At the r²SCAN+rVV10 level, the (11-20) surface of CsTaF6 in R-3 shows a surface ionization energy of 9.9 eV.